Calculated properties

[r2SCAN + SOC] CrSnSbO6 [No. 163]: magnetic anisotropy energy density = 0.057 MJ/m³, E_MAE = 0.035 meV per magnetic atom
[r2SCAN with HSE06 band edges] chalcopyrite ZnSnN2 [I-42d], interstitial N, in equilibrium with the phases into which the crystal would decompose (remark: further charges may be stable): defect formation energy of the +3 charge state for E_F at the valence band edge = 1.72 eV, defect formation energy of the +2 charge state for E_F at the valence band edge = 1.60 eV, defect formation energy of the +1 charge state for E_F at the valence band edge = 2.36 eV
[r2SCAN] CaAu4Zn2 [No. 139]: volume-normalized absorption cross section of a small nanosphere in water (400–700 nm) = 20 μm²/μm³, volume-normalized absorption cross section of a small nanosphere in water (700–1350 nm) = 4.3 μm²/μm³
[r2SCAN and r2SCAN+rVV10] Cu2MgSiTe3S [No. 8]: static dielectric constant = 10.4
[r2SCAN] CaSnTeO6 [No. 149], at 600 K: wavenumber below which modes carry 50% of the heat in a polycrystal with 100 nm grains = 90 1/cm, wavenumber below which modes carry 90% of the heat in a polycrystal with 100 nm grains = 228 1/cm
[HSE06] AgSO4 [No. 15]: computed electronic band gap = 2.12 eV
[r2SCAN+rVV10 with HSE06 band edges] film of LaZn5 (10-10) on NaErS2 (10-14) (remark: this method failed a lab check: a barrier's change between two metals on one substrate; 4f levels left out): Φ_Bn = 0.670 eV, Φ_Bp = 2.47 eV
[r2SCAN] W2Ta [No. 63], on the lattice of W2Mo: min. optical phonon freq. at Γ (imag. as negative) = 130.4 1/cm